First-principles data

Compound, Method, Remark, Result
K2Te(110) [Fm-3m] on top of CsCl(110) [Pm-3m], r²SCAN+rVV10, -, work of separation per unit area 0.447 J/m2; shortest interfacial contact distance 3.29 Å; interfacial dipole 0.987 eV
TiAl(001) [P4/mmm] on top of GaSb(100) [F-43m], r²SCAN+rVV10, this method failed a lab check: work of separation, work of separation per unit area 3.15 J/m2
PdSb2(100) [Pa-3] on top of SrPo(100) [Fm-3m], r²SCAN+rVV10, this method failed a lab check: work of separation, work of separation per unit area 0.63 J/m2
Si(100) [Fd-3m] on top of Li2O(111) [Fm-3m], r²SCAN+rVV10, -, work of separation per unit area 0.972 J/m2; shortest interfacial contact distance 1.70 Å; interfacial dipole 3.63 eV
BaO2(001) [I4/mmm] on top of SnF4(001) [I4/mmm], r²SCAN+rVV10, -, work of separation per unit area 0.305 J/m2; shortest interfacial contact distance 2.55 Å; interfacial dipole -2.39 eV
Zr5Al3C(10-10) [P6_3/mcm] on top of TiO2(112) [I4_1/amd], r²SCAN+rVV10, this method failed a lab check: work of separation, work of separation per unit area 1.72 J/m2
"Li(100) [Im-3m] on top of LaCd(100) [Pm-3m], coincidence cell 3", r²SCAN+rVV10, -, work of separation per unit area 1.42 J/m2; shortest interfacial contact distance 2.58 Å; contact potential difference -0.836 eV
Pna21 CdP2(100) on C2221 Y3TaO7(010), r²SCAN+rVV10, -, work of separation per unit area 0.688 J/m2; shortest interfacial contact distance 2.15 Å; interfacial dipole 0.0880 eV
"TmTl(111) [Pm-3m] on top of Au(111) [Fm-3m], coincidence cell 2", r²SCAN+rVV10, -, work of separation per unit area 2.45 J/m2; shortest interfacial contact distance 2.79 Å; contact potential difference -2.42 eV
Gd2Sn2O7(110) [Fd-3m] on top of SrZrN2(10-14) [R-3m], r²SCAN+rVV10, -, work of separation per unit area 1.46 J/m2; shortest interfacial contact distance 2.05 Å; interfacial dipole 0.17 eV
LaBi(100) [Fm-3m] on top of NdPO4(001) [P2_1/c], r²SCAN+rVV10, this method failed a lab check: work of separation, work of separation per unit area 0.99 J/m2
Mn5Ge3(0001) [P6_3/mcm] on top of SrZn2P2(0001) [P-3m1], r²SCAN+rVV10, this method failed a lab check: work of separation, work of separation per unit area 1.94 J/m2
C2/m Al2O3(100) on F-43m InP(110), r²SCAN+rVV10, -, work of separation per unit area 0.301 J/m2; shortest interfacial contact distance 2.91 Å; interfacial dipole 0.255 eV
"NdSF(001) [P4/nmm] on top of Si(110) [Fd-3m], coincidence cell 3", r²SCAN+rVV10, -, work of separation per unit area 1.10 J/m2; shortest interfacial contact distance 2.22 Å; interfacial dipole -0.707 eV
Al-terminated 211 MAX-structured V2AlC(0001) with a Li(110) overlayer, r²SCAN+rVV10, -, interface separation energy 1.85 J/m2; W_ad (capped at 2γ_metal) 1.10 J/m2; wetting angle 0 degrees; interlayer distance at the interface 2.26 Å
K(110) on LaOCl(001) (matlockite structure), r²SCAN+rVV10, this method failed a lab check: a work of adhesion's change between two substrates, interface separation energy 0.23 J/m2; W_ad (capped at 2γ_metal) 0.23 J/m2; wetting angle 43 degrees